{"formula": "MoWGe₄", "sg": "Cmmm, orthorhombic", "case": "at 12 gigapascals", "xc": "PBEsol", "average volume per atom [A^3/atom]": 14}
{"formula": "CsRbSr2As2", "sg": "P4mm", "xc": "r²SCAN", "E_f [eV/atom]": -1.0}